Simulation summary

Crystal	Space group	Case	Functional	Remark	Result
PbEu3I8 (lead europium iodide)	No. 156	-	r2SCAN+rVV10	-	Pb 6s PDOS per atom integrated over occupied states 2.0; mean energy of the filled lead 6s states measured from the valence band edge -9.05 eV; Pb 6p PDOS per atom integrated over occupied states 1.6; Eu 5d PDOS per atom integrated over occupied states 1.3; Eu 4f PDOS per atom integrated over occupied states 7.0; mean energy of the filled europium 4f states measured from the valence band edge -0.14 eV
In2AsP	No. 122	-	strained cells' levels (r2SCAN, without spin-orbit coupling)	-	hole deformation potential Ξ_h 1.7 eV
SrBiGaS4 (strontium bismuth gallium sulfide)	No. 11	-	r2SCAN+rVV10	-	S 3p PDOS per atom integrated over occupied states 4.8; mean energy of the filled sulfur 3p states measured from the valence band edge -2.06 eV
Fe2P-type BaI2	-	-	r2SCAN+rVV10	-	specific isochoric heat capacity c_v at T = 298 K 0.189 J/g·K
Mo4SeTe7	No. 8	neutral molybdenum-site vacancy (site 4 of 4), calculated in a cell of 24 atoms	rVV10	-	calculated HOMO-LUMO gap 0.000 eV
ZnNiCr4O8	Cm	-	r2SCAN+U	-	elastic constant C11 296 GPa; elastic constant C12 138 GPa; elastic constant C13 138 GPa; elastic constant C22 322 GPa; elastic constant C23 137 GPa; elastic constant C33 338 GPa
K4ZnNiSe4	C2/m	-	r2SCAN	-	maximum zone-centre phonon frequency ω_max of the modelled cell 262.1 cm^-1
hcp La	No. 194	-	r2SCAN	-	d_NN(La–La) 3.73 Å
Li2EuGeS4	No. 121	-	PBE+D3	-	spin magnetic moment of Eu 6.78 μ_B
Rb2ZnSnBr6 (rubidium zinc tin bromide)	No. 148	-	r2SCAN+rVV10 shifted to the HSE06 gap	-	n(0) 2.09; high-frequency dielectric constant 4.38; optical constant n at 589 nm 2.27; long-wavelength birefringence 0.034; 589 nm birefringence 0.049; energy at which direct absorption first reaches 1 per micrometre 2.84 eV
Sn5S2Se2Te	R3m	-	PET-OMat-S (machine-learned potential)	-	formation energy per atom -0.40 eV per atom
Mn3Fe3Te2O16	P1	-	r2SCAN+U	-	Mn 3d PDOS per atom integrated over occupied states 4.8; mean energy of the filled manganese 3d states measured from the valence band edge -4.22 eV; Fe 3d PDOS per atom integrated over occupied states 5.6; mean energy of the filled iron 3d states measured from the valence band edge -6.16 eV; Te 5s PDOS per atom integrated over occupied states 0.7; mean energy of the filled tellurium 5s states measured from the valence band edge -10.64 eV
Li3AlGeO5	No. 33	-	r2SCAN	-	electron Fröhlich parameter α_e 1.79; conduction-band polaron binding energy 160 meV; electron effective mass including polaronic renormalisation 0.72 m_0; mean longitudinal optical phonon energy 87 meV
RbPbVBr6 (rubidium lead vanadium bromide)	No. 5	-	r2SCAN + SOC	-	orbital magnetic moment of vanadium with spins along [1 0 −0.06] -0.037 μ_B; V orbital magnetic moment (spin quantization axis along b) -0.038 μ_B
Au3ScO6 (gold scandium oxide)	No. 2	magnesium substituting for scandium, equilibrated with the crystal's decomposition phases	r2SCAN with HSE06 band edges	further charges may be stable	formation energy at the VBM for charge state 0 0.92 eV; formation energy at the VBM for charge state -1 1.28 eV
Cd7S2Se2Te3	No. 160	-	HISS+SOC	-	calculated energy band gap 0.83 eV
Ba2Sn3S8	C2/m	at 600 K	r2SCAN+rVV10	-	phonon thermal conductivity along the a axis 1.1 W m⁻¹ K⁻¹; κ_lat (b axis) 1.1 W m⁻¹ K⁻¹; κ_L along c 1.5 W m⁻¹ K⁻¹
C10H18N2O8Zn	P21/c	-	r2SCAN+rVV10	-	bulk modulus 20 GPa
NbWSiC3	No. 156	(10-10) biaxial strain, ε_∥ = +1.6%, ε_⊥ = 0	HSE06	-	DOS within ~0.2 eV of E_F 0.286 states/eV per atom; elastic strain energy 11.07 meV/atom; average in-plane normal stress (+ tensile, − compressive) 8.687 GPa
BaSe(100) grown on Si(111)	-	-	r2SCAN+rVV10 with HSE06 band edges	-	barrier height for holes going from BaSe to Si -1.66 eV; barrier height for electrons going from Si to BaSe -0.108 eV
Y4SbS2	No. 63	-	r2SCAN	-	formation energy per atom -1.71 eV per atom
LiWP2O7	No. 4	-	r2SCAN+U	-	⟨V_Bader⟩(Li) 3.5 Å^3; ⟨V_Bader⟩(W) 13.8 Å^3; ⟨V_Bader⟩(P) 2.8 Å^3; ⟨V_Bader⟩(O) 16.2 Å^3
ScTiSi	P-62m	-	r2SCAN	-	resistivity–mean free path product along the worst axis 30.1 ×10⁻¹⁶ Ω m²; spin polarization of the current 40 %
Np2AmO6 (neptunium americium oxide)	No. 164	-	r2SCAN	-	D(E_F) with spin-orbit interaction 0.81 per eV per atom